Computed values

With SevenNet-0 (machine-learned potential), we obtain for CsCdBi (P4/nmm) (+3.6% shear strain between [100] and [001]) a lowest optical phonon at the zone centre (negative if imaginary) of 17.79 cm⁻¹.

Calculations on Al3FeMn2 (P4/mmm, No. 123) (+2.25% shear strain between [001] and [110]) with DFT (PBEsol) yield a lowest optical phonon at the zone centre (negative if imaginary) of 165.7 cm⁻¹.

Calculations on NiCuBa2O4 (C2/m, No. 12) (-3% biaxial strain in the (001) plane) with DFT (PBEsol) yield a lowest optical phonon at the zone centre (negative if imaginary) of 31.06 cm⁻¹.

With HSE06 hybrid DFT, we obtain for GaCoRuTi (F-43m, No. 216) (at 2 GPa) a lowest optical phonon at the zone centre (negative if imaginary) of 235.7 cm⁻¹.

With r2SCAN meta-GGA, we obtain for Zn4HgS4Te (R3m, No. 160) a lowest optical phonon at the zone centre (negative if imaginary) of 26.09 cm⁻¹.

With HSE06 hybrid DFT, we obtain for SbRh3 (Pm-3m, No. 221) (+2.4% biaxial strain in the (001) plane, other dimensions held) a lowest optical phonon at the zone centre (negative if imaginary) of 100.5 cm⁻¹.

Calculations on WZrSi (Pnma, No. 62) with PET-OMat-S (machine-learned potential) yield a lowest optical phonon at the zone centre (negative if imaginary) of 109.6 cm⁻¹.

With DFT (PBEsol), we obtain for Au4Ca2Ba2As3P (Cm, No. 8) (at 1 GPa) a lowest optical phonon at the zone centre (negative if imaginary) of 47.22 cm⁻¹.